{"compound": "tetragonal LiPd₂Cd", "space_group": "P4/mmm", "method": "r2SCAN meta-GGA", "formation energy from the elements [eV per atom]": -0.45}
{"compound": "hexagonal UAl₃C₃", "space_group": "P6₃/mmc", "method": "r²SCAN, from the Fermi surface", "average plasma frequency [eV]": 2.38}
{"compound": "trigonal Sn₂(BO₃)Cl", "space_group": "P321", "method": "r2SCAN meta-GGA", "magnetization M [μB per atom]": 0.00}
{"compound": "rhombohedral Hg₄AsSeI", "space_group": "R3m", "method": "HSE06 hybrid DFT", "calculated minimum direct band gap [eV]": 1.80}
{"compound": "alpha-LiAlO₂", "space_group": "R3̄m", "system": "+1.6% biaxial strain in the (11-20) plane", "method": "r2SCAN meta-GGA", "strain-induced change in total energy [meV atom⁻¹]": 4.166, "mean in-plane normal stress in the tension-positive convention [GPa]": 5.655}
{"compound": "C14 Laves phase YRe₂", "expt.": "formation enthalpy = -0.4691 eV/atom (298 K)", "method": "r2SCAN meta-GGA", "formation energy from the elements [eV per atom]": -0.23}
{"compound": "KNaAl2Te4", "space_group": "I422", "system": "+3% uniaxial strain along [001]", "method": "r2SCAN meta-GGA", "frequency of the lowest Γ-point optical mode (negative values denote imaginary frequencies) [cm⁻¹]": 23.23}
{"compound": "orthorhombic BaAuSeF", "space_group": "Cmme", "method": "r²SCAN+rVV10", "crystal density [g cm⁻³]": 7.77, "decomposition energy ΔE_d (compound minus competing phases) [meV atom⁻¹]": -42, "E_coh per atom [eV per atom]": 4.66}